First-principles data

* Ga2Cu2Zr (I4/mmm): DFT-r2SCAN unit cell volume 153.7 Å³, number of atoms in the cell 10, volume per atom 15.37 Å³
* AgSc2S (Cmcm): DFT-r2SCAN unit cell volume (Z = 4) 309.1 Å³
* Al5InSbAs5 (Pmm2): DFT-PBEsol unit cell volume 296.3 Å³, number of formula units Z 1
* HgCsCl3 (P3121): r2SCAN+rVV10 unit cell volume (15 atoms) 462.3 Å³